Computed values

## Pd6AuBi (Fm-3m), 197Au Mössbauer spectroscopy
r2SCAN meta-GGA results
quadrupole splitting ΔEQ of Au: 0.00 mm/s